1. RbHgF2Br (space group P21/m): DFT-PBEsol unit cell volume 257.6 Å³, number of formula units Z 2
2. ScPdP (space group P-62m): hybrid DFT (HSE06) unit cell volume 141.9 Å³, number of formula units Z 3
3. pyrite-type iron ditelluride: DFT (LDA) unit cell volume 237.5 Å³, number of atoms in the cell 12
4. ScCoB2 (space group Amm2): MACE-MPA-0 (machine-learned potential) unit cell volume (Z = 2) 93.02 Å³
5. PbZrO3 (lead zirconium oxide) (space group R-3c): DFT (r2SCAN) unit cell volume (hexagonal axes) 425.4 Å³, number of atoms in the cell 30
6. InWO3 (space group Pm-3m): PET-MAD-S 1.6 (machine-learned potential) unit cell volume 62.66 Å³, number of formula units Z 1, volume per atom 12.53 Å³
7. Ag2F5 (space group C2/c): DFT (r2SCAN) unit cell volume 403.2 Å³, number of atoms in the cell 28
8. KCu4S3 (space group P4/mmm): DFT (r2SCAN) unit cell volume (8 atoms) 138.3 Å³
9. NaB6 (space group Pm-3m): DFT-PBE unit cell volume 72.24 Å³, number of formula units Z 1
10. Lu3C (space group Immm): DFT-PBEsol unit cell volume (8 atoms) 175.2 Å³
11. W4Mo (space group R-3m): DFT (r2SCAN) unit cell volume (hexagonal axes) 237.8 Å³, number of atoms in the cell 15, volume per atom 15.85 Å³
12. Pd4Te (space group Fdd2): DFT (r2SCAN) unit cell volume 662.4 Å³, number of atoms in the cell 40
13. Ag2HgSnSTe3 (space group Cm): PET-OMAD-S (machine-learned potential) unit cell volume 485.7 Å³, number of atoms in the cell 16
14. BaMnGe (space group P4/nmm): DFT (r2SCAN) unit cell volume (Z = 2) 161.5 Å³
15. CsPd3Bi2 (space group R-3m): r²SCAN+rVV10 unit cell volume (hexagonal axes) 503.8 Å³, number of atoms in the cell 18
16. rock-salt SnSe (space group Fm-3m): PW91 unit cell volume (8 atoms) 221.3 Å³
17. CoP2 (space group P21/c): DFT-PBE unit cell volume 157.1 Å³, number of formula units Z 4, volume per atom 13.09 Å³
18. CaPdO3 (space group P6322): DFT (r2SCAN) unit cell volume (Z = 2) 136.2 Å³, volume per atom 13.62 Å³
19. CsICl4 (space group C2/c): r²SCAN+rVV10 unit cell volume 784.6 Å³, number of atoms in the cell 24
20. MgZnO2 (space group Pmn21): DFT (LDA) unit cell volume 92.58 Å³, number of formula units Z 2
21. Ag2Cd (space group I4/mmm): PBE+D4 unit cell volume 108.1 Å³, number of formula units Z 2
22. berthierite (FeSb2S4): DFT (r2SCAN) unit cell volume (Z = 4) 625.8 Å³
23. Ta4WN5 (space group P-6m2): rev-vdW-DF2 unit cell volume 106.2 Å³, number of formula units Z 1
24. Li15Cu8As6 (space group R-3m): BEEF-vdW unit cell volume (hexagonal axes) 1189 Å³, number of atoms in the cell 87
25. Ti3Si3N8 (space group P-6): DFT-PBE unit cell volume 172.6 Å³, number of atoms in the cell 14
26. IrRh2Fe3Cu2 (space group Fmmm): MACE-MPA-0 (machine-learned potential) unit cell volume (Z = 4) 421.0 Å³
27. Li4CrO4 (space group Cmcm): r²SCAN+U unit cell volume 345.2 Å³, number of formula units Z 4, volume per atom 9.590 Å³
28. KB2F7 (space group P21/c): DFT (r2SCAN) unit cell volume 603.2 Å³, number of formula units Z 4
29. RuCu7 (space group Fm-3m): DFT (r2SCAN) unit cell volume (Z = 4) 379.7 Å³, volume per atom 11.87 Å³
30. Li2PtH6 (lithium hexahydridoplatinate(IV)) (space group Fm-3m): DFT-PBEsol unit cell volume 288.4 Å³, number of formula units Z 4, volume per atom 8.010 Å³
31. Pt3Zn (space group R-3m): DFT (r2SCAN) unit cell volume (hexagonal axes, 12 atoms) 177.8 Å³, volume per atom 14.82 Å³
32. Ti2Si (space group P63/mmc): DFT (r2SCAN) unit cell volume (6 atoms) 89.76 Å³